Computed values

Formula; Space group; Theory; Volume at 300 K with vibrations by PBEsol [Å³ per atom]
NdRu2BeC; Cmcm; PBEsol, at 300 K with vibrations; 14.48
cubic RuP₃; Im3̄, #204; PBEsol, at 300 K with vibrations; 15.99